At the r²SCAN + spin-orbit coupling level, Mg2CdZn2Se5 (Imm2) shows a valence-band spin splitting of 0.00 meV, a k-linear spin-splitting coefficient of the valence band of 0.09 eV Å and a conduction-band spin splitting of 0.00 meV.
According to r²SCAN + spin-orbit coupling, In5Br4Cl (R-3m) has a valence-band spin splitting of 0.00 meV, a k-linear spin-splitting coefficient of the valence band of 0.00 eV Å, a conduction-band spin splitting of 0.00 meV and a CB spin-splitting coefficient α of 0.00 eV Å.
At the r²SCAN + spin-orbit coupling level, Ca3MgO4 (Cmmm) shows a valence-band spin splitting of 0.00 meV, a k-linear spin-splitting coefficient of the valence band of 0.00 eV Å, a conduction-band spin splitting of 0.00 meV and a CB spin-splitting coefficient α of 0.00 eV Å.
According to r²SCAN + spin-orbit coupling, Na4Pa3NbN8 (R-3m) has a valence-band spin splitting of 0.00 meV, a k-linear spin-splitting coefficient of the valence band of 0.00 eV Å, a conduction-band spin splitting of 0.00 meV and a CB spin-splitting coefficient α of 0.00 eV Å.
According to r²SCAN + spin-orbit coupling, ScAl2CON (R-3m) has a valence-band spin splitting of 0.00 meV, a k-linear spin-splitting coefficient of the valence band of 0.00 eV Å, a conduction-band spin splitting of 0.00 meV and a CB spin-splitting coefficient α of 0.00 eV Å.
According to r²SCAN + spin-orbit coupling, SrCaSi (P4/nmm) has a valence-band spin splitting of 0.00 meV, a k-linear spin-splitting coefficient of the valence band of 0.00 eV Å, a conduction-band spin splitting of 0.00 meV and a CB spin-splitting coefficient α of 0.00 eV Å.
At the r²SCAN + spin-orbit coupling level, FrLaNb2O7 (P4/mmm) shows a valence-band spin splitting of 0.00 meV, a k-linear spin-splitting coefficient of the valence band of 0.00 eV Å, a conduction-band spin splitting of 0.00 meV and a CB spin-splitting coefficient α of 0.00 eV Å.
According to r²SCAN + spin-orbit coupling, scheelite-type sodium pertechnetate (I41/a) has a valence-band spin splitting of 0.00 meV, a k-linear spin-splitting coefficient of the valence band of 0.00 eV Å, a conduction-band spin splitting of 0.00 meV and a CB spin-splitting coefficient α of 0.00 eV Å.